With r²SCAN, we obtain for zirconium rhodium phosphide (ZrRhP) (space group F-43m, #216) a unit cell volume (Z = 4) of 211.7 Å³. With GGA-PBEsol, we obtain for CsRbLi3Br5 (space group Cm) a volume of the unit cell of 582.8 Å³, a number of formula units Z of 2 and a volume per atom of 29.14 Å³. Calculations on ruthenium tungsten oxide (RuWO4) (space group P2_12_12, #18) with r²SCAN+U yield a cell volume of 126.0 Å³ and a number of atoms in the cell of 12. With HSE12s, we obtain for strontium yttrium iron oxide (SrYFe2O5) (space group P4/mmm, #123) a unit cell volume of 110.2 Å³ and a number of formula units Z of 1. With r²SCAN, we obtain for tantalum niobium vanadium nitride (TaNbVN3) (space group Pm, #6) a unit cell volume (12 atoms) of 121.7 Å³. With GGA-PBEsol, we obtain for MgAu2Ga intermetallic (space group P6_3/mmc, #194) a unit-cell volume (8 atoms) of 144.0 Å³. With r²SCAN, we obtain for radium titanium tantalum oxide (Ra2TiTaO6) (space group Fm-3m, #225) a unit cell volume (40 atoms) of 555.2 Å³ and a volume per atom of 13.88 Å³. Calculations on Ti2FeAuCo2Al2 (space group P-4m2, #115) with GGA-PBEsol (remark: not the ground state) yield a cell volume of 104.1 Å³, a number of atoms in the cell of 8 and a volume per atom of 13.01 Å³. Calculations on barium strontium niobium oxide (Ba2Sr3Nb4O15) (space group P3m1, #156) with GGA-PBEsol yield a unit cell volume (Z = 1) of 324.4 Å³ and a volume per atom of 13.52 Å³. With r²SCAN+rVV10, we obtain for ScCrO3 (scandium chromite) (space group R3c, #161) a cell volume (hexagonal axes) of 312.9 Å³ and a number of atoms in the cell of 30. Calculations on Tl2Zr(PO4)2 (space group P-3, #147) with r²SCAN yield a unit cell volume (Z = 1) of 220.9 Å³. With HSE, we obtain for potassium molybdenum oxide (K3MoO5) (space group P4/nmm, #129) a conventional cell volume of 373.0 Å³ and a number of formula units Z of 2. Calculations on molybdenum hafnium sulfide (MoHfS4) (space group P-6m2, #187) with DFT-LDA yield a cell volume (6 atoms) of 111.1 Å³. Calculations on HfPt2Ga (space group P63/mmc) with mBEEF yield a unit cell volume of 131.4 Å³, a number of formula units Z of 2 and a volume per atom of 16.43 Å³. Calculations on ScTi4Ni4CuSn5 (space group R3m) with HSE yield a unit cell volume (hexagonal axes) of 788.9 Å³ and a number of formula units Z of 3. Calculations on La8LuIr intermetallic (space group Cmcm, #63) with r²SCAN yield a conventional cell volume (Z = 4) of 1397 Å³ and a volume per atom of 34.93 Å³.